DFT results

Task: estimate the r2SCAN+rVV10 result for K4Pt3 (R-3m).
Answer: unit cell volume (hexagonal axes) 659.8 Å³ and number of atoms in the cell 21

Task: estimate the rev-vdW-DF2 result for AlB2N3 (C2/m).
Answer: unit cell volume 248.5 Å³ and number of atoms in the cell 24

Task: estimate the r2SCAN+rVV10 result for BaCa3Au6Cu2 (R3m).
Answer: unit cell volume (hexagonal axes) 744.8 Å³ and number of formula units Z 3

Q: What does PET-OMat-S (machine-learned potential) give for ordered In0.25Ga0.75As0.25Sb0.75 (R3m)?
A: The unit cell volume (hexagonal axes) is 722.0 Å³ and the number of atoms in the cell is 24.

Task: estimate the PBE+D3(BJ) result for TiMoS4 (Pm).
Answer: unit cell volume (6 atoms) 104.0 Å³

Q: What does GFN1-xTB (tight binding) give for indium phosphide (P6_3/mmc)?
A: The unit cell volume is 82.40 Å³ and the number of formula units Z is 2.

Task: estimate the r2SCAN+D3(BJ) result for In4TeSe2S (P2/m).
Answer: unit cell volume 487.1 Å³ and number of atoms in the cell 16

Q: What does r2SCAN+rVV10 give for Rb4Cr6S7 (Amm2)?
A: The unit cell volume is 834.0 Å³ and the number of atoms in the cell is 34.

Q: What does r2SCAN+rVV10 give for wurtzite-stannite Li2CdGeS4?
A: The unit cell volume is 335.7 Å³ and the number of atoms in the cell is 16.

Task: estimate the r²SCAN result for Ba6ZrO8 (Fm-3m).
Answer: unit cell volume 1250 Å³, number of atoms in the cell 60 and volume per atom 20.83 Å³

Task: estimate the r²SCAN result for Mg2Ni3Ge2 (R3m).
Answer: unit cell volume (hexagonal axes) 291.1 Å³ and number of formula units Z 3

Q: What does PET-OMat-S (machine-learned potential) give for ordered Ba0.8Sr0.2Te (R-3m)?
A: The unit cell volume (hexagonal axes, 30 atoms) is 1296 Å³.

Q: What does PET-OMAD-S (machine-learned potential) give for RbIn4I5 (I4/m)?
A: The unit cell volume (Z = 2) is 817.2 Å³.

Task: estimate the HSE06 result for orthorhombic copper zinc silicon selenide.
Answer: unit cell volume (16 atoms) 344.5 Å³

Q: What does GGA-PBE give for LuYTi2O6 (P4/mmm)?
A: The unit cell volume is 116.5 Å³ and the number of formula units Z is 1.

Q: What does EAM (force field) give for MgTi2Cu3 (P4/mmm) (remark: doubtful: it relaxed to a cell whose proportions differ from the given one's by over 8%)?
A: The unit cell volume is 95.35 Å³ and the number of atoms in the cell is 6.

Q: What does rev-vdW-DF2 give for SnGe3Se2Te2 (Pm)?
A: The unit cell volume is 214.2 Å³, the number of formula units Z is 1 and the volume per atom is 26.78 Å³.

Q: What does r2SCAN+rVV10 give for Fr2PaOF5 (I4mm)?
A: The unit cell volume is 422.8 Å³ and the number of atoms in the cell is 18.

Q: What does r²SCAN give for hexagonal Ga2S3 (P61)?
A: The unit cell volume (Z = 6) is 659.1 Å³.

Q: What does vdW-DF3-opt1 give for Hf4Ru5Zn (P4/mmm)?
A: The unit cell volume is 158.9 Å³ and the number of atoms in the cell is 10.

Q: What does PET-OMAD-S (machine-learned potential) give for TiTaW2 (F-43m)?
A: The unit cell volume is 256.9 Å³ and the number of atoms in the cell is 16.

Q: What does SevenNet-l3i5 (machine-learned potential) give for Hf4Ta4Ti7Mn (P-43m)?
A: The unit cell volume (16 atoms) is 293.6 Å³.

Task: estimate the GGA-PBE result for Ca3Ni4Ga4 (I-43m).
Answer: unit cell volume 403.9 Å³ and number of formula units Z 2

Q: What does GGA-PBEsol give for PtIr2 (P-3m1)?
A: The unit cell volume (3 atoms) is 43.14 Å³.

Q: What does r2SCAN+rVV10 give for ZnIn2P2 (Cm)?
A: The unit cell volume is 267.8 Å³ and the number of formula units Z is 2.

Q: What does LAK give for Sr21Zn41Si3P40 (P3)?
A: The unit cell volume is 2236 Å³ and the number of formula units Z is 1.

Task: estimate the PET-OMat-S (machine-learned potential) result for CoCu2Al6 (P-3m1).
Answer: unit cell volume (Z = 1) 141.9 Å³

Q: What does r²SCAN give for Li3Ag5Si4P8 (I-4c2)?
A: The unit cell volume (Z = 8) is 2955 Å³.

Q: What does HSE06 give for LiSr2RuO6 (I4/m)?
A: The unit cell volume (Z = 2) is 238.5 Å³ and the volume per atom is 11.92 Å³.

Task: estimate the vdW-DF2 result for Ag8Ga (I4/mmm).
Answer: unit cell volume 361.7 Å³ and number of atoms in the cell 18

Q: What does r²SCAN give for Ti6CoNi2 (Amm2)?
A: The unit cell volume (Z = 2) is 270.9 Å³.

Q: What does r²SCAN give for Ba3CoO5 (I4/mcm)?
A: The unit cell volume (Z = 4) is 617.4 Å³.